| Compound | Space group | System | Method | Result |
|---|---|---|---|---|
| SrB2PtO6 | R-3 | +1% equibiaxial strain in (11-20) | HSE06+BSE | lowest bright exciton energy 3.555 eV |
| FeSeO | P21/c | - | HSE06+BSE | lowest bright exciton energy 2.850 eV; refractive index n at 589 nm with electron-hole interaction 3.360 |